With derived from Berry phases for the Born charges (r2SCAN+U), we obtain for Bi17W3O33 (bismuth tungsten oxide) [P1] a maximum principal value of the tungsten Born effective charge tensor of 9.16 e.

Calculations on CdInGaSe2Te2 [C2] (under an applied pressure of 2 GPa) with r²SCAN yield a static dielectric constant κ of 11.

Calculations on the Mo-Ni-Zn compound MoNi3Zn2 [P4/mmm] with r²SCAN yield a ⟨q_Bader⟩(Mo) of 0.50 e, a ⟨q_Bader⟩(Ni) of -0.31 e and a ⟨q_Bader⟩(Zn) of 0.21 e.

Calculations on K2Mn2Br7 [P-1] with r2SCAN+U+rVV10 yield an unsigned quadrupole coupling constant (QCC) of Mn of 36.6 MHz and a highest-frequency Mn NQR line of 9.73 MHz.